{"compound": "orthorhombic C6PbSi5", "space_group": "Pmm2", "method": "HISS", "unit cell volume [Å³]": 133.5, "number of formula units Z": 1}
{"compound": "BaHgSn", "space_group": "P63/mmc", "method": "r2SCAN+rVV10", "unit cell volume [Å³]": 200.2, "number of formula units Z": 2}
{"compound": "monoclinic In4SSe3", "space_group": "Cm", "method": "r2SCAN+D4", "unit cell volume [Å³]": 464.7, "number of formula units Z": 2, "volume per atom [Å³]": 29.05}
{"compound": "Zn2SSe", "space_group": "Pmmn", "method": "DFT-PBEsol", "unit cell volume [Å³]": 136.7, "number of atoms in the cell": 8}